Computed values

BaMnO6SrTe (F-43m, cubic) was studied in DFT (PBEsol) (remark: not the ground state; doubtful: the cell and its end members may not have kept one structure), where its formation energy referenced to the Fm-3m phases of Ba2MnTeO6 and Sr2MnTeO6 equals 4.737 meV atom⁻¹.